Calculated properties

As2 Sn2 Sr1 [R-3m, No. 166] was studied in r2SCAN meta-GGA, where its unit cell volume (hexagonal axes) equals 420.6 Å³ and its number of atoms in the cell equals 15.
Ga4 Nb2 Ti1 [I4/mmm, No. 139] was studied in r2SCAN meta-GGA, where its unit cell volume equals 232.9 Å³, its number of formula units Z equals 2 and its volume per atom equals 16.64 Å³.
Sc2InGaO6 [R3] was studied in SevenNet-l3i5 (machine-learned potential), where its volume of the unit cell (hexagonal axes) equals 354.4 Å³, its number of formula units Z equals 3 and its volume per atom equals 11.81 Å³.
B3 O10 Sm1 Yb4 [Cm, No. 8] was studied in r2SCAN meta-GGA, where its conventional cell volume equals 458.6 Å³ and its number of formula units Z equals 2.